When Os<sub>3</sub>IrAl<sub>5</sub>Si in No. 99 is calculated with DFT-r2SCAN, the enthalpy of formation is -0.67 eV per atom.
We ran DFT-r2SCAN on ordered Cs<sub>1.5</sub>Na<sub>0.5</sub>AuAs in No. 6 and found that its enthalpy of formation is -0.57 eV per atom.
When CuNiAlBr<sub>6</sub> in No. 146 is calculated with DFT-r2SCAN, the enthalpy of formation is -0.85 eV per atom.
We ran DFT-r2SCAN on Mg<sub>3</sub>Pd<sub>2</sub>Sn in No. 65 and found that its enthalpy of formation is -0.49 eV per atom.
When MgBeSiO<sub>4</sub> in No. 62 is calculated with DFT-r2SCAN, the enthalpy of formation is -2.96 eV per atom.
We ran DFT-HSE06 on CdHgZn2Se4 in P-42m and found that its enthalpy of formation is -0.69 eV per atom.
We ran DFT-HSE06 on BGGS in No. 1 and found that its enthalpy of formation is -1.06 eV per atom.
We ran mBEEF on Cd2La2Sb2N in I4/mmm and found that its enthalpy of formation is -0.72 eV per atom.
We ran vdW-DF-cx on YScIn2N4 in R3m (remark: doubtful: it includes the strain energy of another functional's geometry) and found that its enthalpy of formation is -1.17 eV per atom.
When Na2AgPd3Al4 in P-4m2 is calculated with DFT (LDA) (remark: doubtful: it includes the strain energy of another functional's geometry), the enthalpy of formation is -0.37 eV per atom.
We ran r2SCAN+rVV10 on La<sub>2</sub>SiO<sub>4</sub>I<sub>2</sub> in No. 2 and found that its enthalpy of formation is -3.08 eV per atom.
We ran r2SCAN+rVV10 on Cs<sub>3</sub>YTh<sub>2</sub>S<sub>6</sub> in No. 12 and found that its enthalpy of formation is -2.01 eV per atom.
When Y<sub>4</sub>SnPTe<sub>2</sub> in No. 74 (ordering with C2/m symmetry, 62% of pairs unlike) is calculated with MACE-MPA-0 (machine-learned potential), the enthalpy of formation is -1.25 eV per atom.
We ran HSE06+D3(BJ) on ScInSb2Se2Te4 in Pm (remark: doubtful: it includes the strain energy of another functional's geometry) and found that its enthalpy of formation is -0.60 eV per atom.
When barium indate in No. 62 is calculated with r2SCAN+U, the enthalpy of formation is -2.40 eV per atom.
We ran DFT-r2SCAN on ZrNi<sub>2</sub>Pt in No. 119 and found that its enthalpy of formation is -0.63 eV per atom.
We ran PET-OMat-S (machine-learned potential) on Ge<sub>3</sub>As<sub>4</sub> in No. 227 and found that its enthalpy of formation is 0.22 eV per atom.
We ran DFT-r2SCAN on BaAu in No. 63 and found that its enthalpy of formation is -0.79 eV per atom.
We ran r2SCAN-L on Au<sub>3</sub>SnBiSb in No. 63 and found that its enthalpy of formation is -0.01 eV per atom.
We ran r2SCAN+rVV10 on VWTe<sub>4</sub> in No. 8 and found that its enthalpy of formation is -0.23 eV per atom.
We ran DFT-HSE06 on BaSr<sub>2</sub>MgBi<sub>2</sub>O in No. 107 and found that its enthalpy of formation is -1.35 eV per atom.
We ran DFT-r2SCAN on BaOsGeO<sub>6</sub> in No. 163 and found that its enthalpy of formation is -1.86 eV per atom.
When Fe<sub>2</sub>Co<sub>5</sub> in No. 12 is calculated with DFT-r2SCAN, the enthalpy of formation is -0.12 eV per atom.
When Pd<sub>2</sub>Cu<sub>5</sub>Au<sub>5</sub> in No. 12 is calculated with DFT-r2SCAN, the enthalpy of formation is -0.05 eV per atom.